cubic spinel zinc indate by PET-OMAD-S (machine-learned potential) → cell volume V 711.9 Å³, number of atoms in the cell 56
ordered Hf0.5Ti2.5Si2 (P4/m) by DFT (PBEsol) → unit cell volume 152.7 Å³, number of atoms in the cell 10, volume per atom 15.27 Å³
TaAl5 (P6322) by DFT-LDA → unit cell volume 187.6 Å³, number of formula units Z 2, volume per atom 15.63 Å³
barium aluminum niobate (Fm-3m) by hybrid DFT (HSE06) → unit-cell volume (40 atoms) 502.4 Å³, volume per atom 12.56 Å³
bcc calcium metal by DFT (r2SCAN) → conventional cell volume (2 atoms) 86.91 Å³, volume per atom 43.45 Å³
Mn3Ni (P-4m2) by DFT (r2SCAN) → unit cell volume 52.16 Å³, number of atoms in the cell 4
FePt12In3 (P4/mmm) by DFT (r2SCAN) → volume of the unit cell (16 atoms) 252.8 Å³
tetragonal zirconium(IV) oxide by DFT-LDA → unit cell volume (6 atoms) 64.60 Å³, volume per atom 10.77 Å³
Mn2HfSnO6 (R3) by r²SCAN+U+rVV10 → volume of the conventional unit cell (hexagonal axes, Z = 3) 361.5 Å³
SiCl3 (C2/m) by rev-vdW-DF2 → volume of the conventional unit cell 453.9 Å³, number of formula units Z 4, volume per atom 28.37 Å³
Bi2CoFeO6 (P1) by r²SCAN+U → unit-cell volume (Z = 2) 242.2 Å³
AgZn2O(BO3) (P21/c) by hybrid DFT (HSE06) → volume of the unit cell 449.9 Å³, number of atoms in the cell 32